First-principles data

DFT (r2SCAN) predicts that orthorhombic CsRb2IrF6 in Pmmn, no. 59 has a unit cell volume (Z = 2) of 431.4 Å³.
DFT (r2SCAN) gives hexagonal lanthanum phosphide in P6_3/mmc, no. 194 a cell volume of 114.8 Å³, a number of atoms in the cell of 4 and a volume per atom of 28.69 Å³.
EAM (force field) gives orthorhombic W5Mo in Cmmm, no. 65 a unit-cell volume (12 atoms) of 190.1 Å³ and a volume per atom of 15.85 Å³.
DFT (r2SCAN) gives hexagonal strontium hafnate in P6_3/mmc, no. 194 a cell volume V of 435.4 Å³ and a number of formula units Z of 6.
DFT (r2SCAN) gives InGa3Te6 in Cm a unit-cell volume of 766.8 Å³, a number of atoms in the cell of 20 and a volume per atom of 38.34 Å³.
PBE+D3 gives cubic ordered In0.75Ga0.25N in P-43m, no. 215 a volume of the unit cell (8 atoms) of 119.0 Å³.
DFT (r2SCAN) predicts that rhombohedral Cu3Ge4TcO12 in R-3, no. 148 has a volume of the unit cell (hexagonal axes) of 582.0 Å³, a number of atoms in the cell of 60 and a volume per atom of 9.700 Å³.
DFT (r2SCAN) predicts that tetragonal V2Al3 in P4/m, no. 83 has a unit-cell volume of 143.0 Å³ and a number of atoms in the cell of 10.
DFT (r2SCAN) predicts that orthorhombic Mn2Co2SiGe in Pmn2_1, no. 31 has a unit cell volume of 150.2 Å³ and a number of formula units Z of 2.
hybrid DFT (HSE06) gives orthorhombic AgAuCuNbTe4 in P222, no. 16 a conventional cell volume of 246.0 Å³ and a number of formula units Z of 1.
DFT (r2SCAN) predicts that orthorhombic GaAl2BP4 in Pmm2, no. 25 has a unit cell volume (Z = 1) of 144.2 Å³.
PET-OMat-S (machine-learned potential) gives trigonal CeAgZnAs2 in P3m1, no. 156 a unit cell volume (Z = 1) of 112.2 Å³.
PET-MAD-S 1.6 (machine-learned potential) predicts that cubic TiRh3 in Pm-3m, no. 221 has a unit cell volume of 56.03 Å³, a number of atoms in the cell of 4 and a volume per atom of 14.01 Å³.
DFT-PBEsol gives NiSi in P4/mmm a unit cell volume of 21.99 Å³ and a number of atoms in the cell of 2.
r²SCAN+D3(BJ) gives rhombohedral YGaSe3 in R3m, no. 160 a unit cell volume (hexagonal axes, Z = 3) of 394.2 Å³.
DFT (r2SCAN) predicts that monoclinic Cu3AgP8 in Pc, no. 7 has a volume of the unit cell of 403.0 Å³ and a number of atoms in the cell of 24.
PET-OMat-S (machine-learned potential) gives tetragonal NiRhPt4Al6 in I4/mmm, no. 139 a conventional cell volume (Z = 2) of 343.8 Å³ and a volume per atom of 14.33 Å³.
DFT (r2SCAN) gives orthorhombic Y6Cu2Zn in Immm, no. 71 a volume of the conventional unit cell (36 atoms) of 925.6 Å³.
PBE0 gives L12 Mn3Ir in Pm-3m a unit cell volume (Z = 1) of 59.80 Å³.
DFT (r2SCAN) gives tetragonal TiTaMo4 in P4/mmm, no. 123 a unit cell volume (Z = 1) of 96.00 Å³.
CAM-B3LYP predicts that cubic Na4BaSr3As4 in P-43m, no. 215 has a conventional cell volume of 383.9 Å³ and a number of formula units Z of 1.
PET-OMAD-S (machine-learned potential) gives tetragonal PbTiS3 in P4mm, no. 99 a volume of the unit cell of 112.2 Å³ and a number of formula units Z of 1.
MACE-MPA-0 (machine-learned potential) gives Ga2AlP3 in P3m1 a conventional cell volume (Z = 1) of 125.1 Å³ and a volume per atom of 20.85 Å³.
DFT-PBEsol gives orthorhombic PbLaNaSeTe2 in Cmcm, no. 63 a volume of the unit cell of 723.7 Å³ and a number of atoms in the cell of 24.
r²SCAN+rVV10 gives trigonal BiSbSe2S in P3m1, no. 156 a unit cell volume (5 atoms) of 137.9 Å³.
DFT (r2SCAN) predicts that tetragonal tin in I4_1/amd, no. 141 has a volume of the unit cell of 141.5 Å³ and a number of atoms in the cell of 4.
PBE0+SOC gives Fr3HBrCl in C2/m a unit-cell volume (Z = 4) of 1072 Å³.
DFT-PBEsol gives monoclinic Sr2ZrIrO6 in C2/m, no. 12 a cell volume (20 atoms) of 257.1 Å³ and a volume per atom of 12.85 Å³.
r²SCAN+U predicts that tetragonal K2MgNiF6 in P4/mmm, no. 123 has a unit cell volume (10 atoms) of 127.9 Å³.
DFT-PBE predicts that cubic NiFe in Pm-3m, no. 221 has a unit cell volume (Z = 1) of 23.23 Å³.
DFT (r2SCAN) predicts that monoclinic Zn2GeN2 in Pc, no. 7 has a unit cell volume (Z = 4) of 265.2 Å³.
DFT-PBEsol gives KGaS2 in C2 a unit cell volume (Z = 4) of 480.0 Å³.